DFT results

* Sr2MgAg2 (C2/m): r2SCAN volume 29.9 A^3/atom
* tetragonal intermetallic YPd2Au4 (I4/mmm, No. 139): r2SCAN closest Pd–Pd contact distance 2.68 Å, closest Au–Au contact distance 2.77 Å, Y–Au nearest-neighbor distance 2.95 Å
* amorphous HfO2–Ta2O5–TeO2 (45.2 mol% HfO2, 13 mol% Ta2O5, 41.8 mol% TeO2): r2SCAN with HSE06's shift (remark: a learned potential made the glass) computed Tauc gap energy ET 4.100 eV, refractive index (633 nm) 2.099
* monoclinic Ba8Au2P (barium gold phosphide) (C2/m, No. 12): r2SCAN density 4.57 g/cm³
* cubic Zn3BeTe4 (zinc beryllium telluride) (P-43m, No. 215), Al_{Be} defect, in the growth that favours it most: r2SCAN+rVV10 with HSE06 band edges defect formation energy at mid-gap 0.49 eV
* rhombohedral intermetallic CaPdAu2Ga4 (R-3m, No. 166): r2SCAN bare conduction-electron plasma energy Ep 6.45 eV, minimum unscreened ħω_p over polarizations 2.63 eV, lowest plasmon excitation energy 12.31 eV, LSPR quality factor −ε′/ε″ (λ = 633 nm) 0.49, fraction of incident sunlight absorbed by an opaque specimen 27 %, luminous transmittance T_lum for a 10 nm thin film 20 %
* C14 Laves phase TiFe2, dilute Sc impurity: r2SCAN (remark: it replaces Ti; with a chemical potential of -0.63 eV for the replaced atom) ΔH_sol (elemental solute reference) -0.57 eV
* barium aluminate (0001) (P6322)/strontium disulfide (001) (I4/mcm) interface: r2SCAN+rVV10 work of interfacial separation 0.657 J/m², shortest nearest-neighbor distance across the interface 2.36 Å, interface dipole (ID) -0.747 eV
* monoclinic Cu2ZnSiSSe3 (Cm, No. 8), +1.6% biaxial strain in the (001) plane: LDA computed band gap 0.50 eV
* Pd2AuTe4 (C2/m): r2SCAN+rVV10 Pd 4d electron count per atom (filled states) 9.2, Pd 4d-band center vs. EF (occupied states) -3.60 eV, Au 5d electron count per atom (filled states) 9.6, Au 5d-band center vs. EF (occupied states) -5.05 eV, Te 5s electron count per atom (filled states) 1.9, Te 5s-band center vs. EF (occupied states) -11.84 eV
* trigonal intermetallic MgYRh2Ga2 (P-3m1, No. 164): HSE06 DOS near EF (about ±0.2 eV) 0.242 states/eV per atom, Voigt–Reuss–Hill shear modulus 55.38 GPa, polycrystalline Young's modulus (Hill) 141.7 GPa, C11 216.8 GPa, C12 85.41 GPa, C13 63.51 GPa
* orthorhombic intermetallic Mg5Au6In (Immm, No. 71): r2SCAN Au 5d electron count per atom (filled states) 9.8, Au 5d-band center vs. EF (occupied states) -5.10 eV, In 5s electron count per atom (filled states) 1.5, In 5s-band center vs. EF (occupied states) -6.13 eV, In 5p electron count per atom (filled states) 3.0, In 5p-band center vs. EF (occupied states) -3.74 eV
* tetragonal intermetallic CaGa (I4/mmm, No. 139): r2SCAN orbital-resolved DOS at EF for Ca 3d (eV⁻¹ per Ca atom) 0.36, orbital-resolved DOS at EF for Ga 4s (eV⁻¹ per Ga atom) 0.024, orbital-resolved DOS at EF for Ga 4p (eV⁻¹ per Ga atom) 0.56
* orthorhombic CsLiCe2S4 (cesium lithium cerium sulfide) (Cmcm, No. 63): r2SCAN+rVV10 energy above the ground-state hull 0.0 meV atom⁻¹, crystal binding energy relative to isolated atoms 5.04 eV per atom, density 4.21 g/cm³
* CaCu6O8 (Fm-3m): PBEsol+DMFT at 600 K magnetic-ion PDOS normalized to the total DOS at the poorer DMFT gap edge (0 when the gap is absent or determined by a wide band) 0.00 %
* cubic Cd4Al6O12S (I-43m, No. 217): r2SCAN EFG tensor eigenvalue Vzz for Cd -3.84 ×10²¹ V/m², asymmetry parameter of the electric field gradient at Cd 0.00, EFG tensor eigenvalue Vzz for Al 0.35 ×10²¹ V/m², asymmetry parameter of the electric field gradient at Al 0.00, magnitude of CQ(Al) 1.25 MHz, max. NQR freq. (Al) 0.374 MHz